Calculated properties

CuPt-type In0.5Ga0.5P by DFT-r2SCAN → F_vib(50 K) 41 meV per atom, F_vib(100 K) 38 meV per atom, F_vib(200 K) 22 meV per atom, F_vib(298 K) -3 meV per atom, F_vib(600 K) -122 meV per atom, F_vib(1000 K) -338 meV per atom
bixbyite-type dithulium trisulfide by DFT-r2SCAN → F_vib(50 K) 34 meV per atom, F_vib(100 K) 31 meV per atom, F_vib(200 K) 13 meV per atom, F_vib(298 K) -16 meV per atom, F_vib(600 K) -145 meV per atom, F_vib(1000 K) -375 meV per atom
Mg6PdO8 (No. 225) by DFT-r2SCAN → F_vib(50 K) 74 meV per atom, F_vib(100 K) 74 meV per atom, F_vib(200 K) 69 meV per atom, F_vib(298 K) 58 meV per atom, F_vib(600 K) -11 meV per atom, F_vib(1000 K) -158 meV per atom
VMn (Pm-3m) by DFT-r2SCAN → F_vib(50 K) 41 meV per atom, F_vib(100 K) 39 meV per atom, F_vib(200 K) 28 meV per atom, F_vib(298 K) 6 meV per atom, F_vib(600 K) -102 meV per atom, F_vib(1000 K) -304 meV per atom
AgSe2O5 (No. 15) by r2SCAN+rVV10 → F_vib(50 K) 63 meV per atom, F_vib(100 K) 60 meV per atom, F_vib(200 K) 47 meV per atom, F_vib(298 K) 26 meV per atom, F_vib(600 K) -74 meV per atom, F_vib(1000 K) -263 meV per atom
ScNi2 (No. 227) by DFT-r2SCAN → F_vib(50 K) 35 meV per atom, F_vib(100 K) 33 meV per atom, F_vib(200 K) 17 meV per atom, F_vib(298 K) -8 meV per atom, F_vib(600 K) -130 meV per atom, F_vib(1000 K) -350 meV per atom
PtSnSe (P213) by DFT-r2SCAN → F_vib(50 K) 27 meV per atom, F_vib(100 K) 23 meV per atom, F_vib(200 K) 2 meV per atom, F_vib(298 K) -29 meV per atom, F_vib(600 K) -170 meV per atom, F_vib(1000 K) -417 meV per atom
C40 chromium disilicide by DFT-r2SCAN → F_vib(50 K) 62 meV per atom, F_vib(100 K) 62 meV per atom, F_vib(200 K) 56 meV per atom, F_vib(298 K) 42 meV per atom, F_vib(600 K) -37 meV per atom, F_vib(1000 K) -198 meV per atom
disilver sulfate (No. 121) by DFT-r2SCAN → F_vib(50 K) 71 meV per atom, F_vib(100 K) 66 meV per atom, F_vib(200 K) 48 meV per atom, F_vib(298 K) 23 meV per atom, F_vib(600 K) -90 meV per atom, F_vib(1000 K) -294 meV per atom
BiScSe3 (No. 11) by r2SCAN+rVV10 → F_vib(50 K) 23 meV per atom, F_vib(100 K) 17 meV per atom, F_vib(200 K) -8 meV per atom, F_vib(298 K) -44 meV per atom, F_vib(600 K) -200 meV per atom, F_vib(1000 K) -466 meV per atom
Mg2MnIn3S8 (C2/m) by DFT-r2SCAN → F_vib(50 K) 38 meV per atom, F_vib(100 K) 35 meV per atom, F_vib(200 K) 20 meV per atom, F_vib(298 K) -6 meV per atom, F_vib(600 K) -126 meV per atom, F_vib(1000 K) -344 meV per atom
diiron triselenide (No. 12) by DFT-r2SCAN → F_vib(50 K) 24 meV per atom, F_vib(100 K) 19 meV per atom, F_vib(200 K) -4 meV per atom, F_vib(298 K) -38 meV per atom, F_vib(600 K) -188 meV per atom, F_vib(1000 K) -446 meV per atom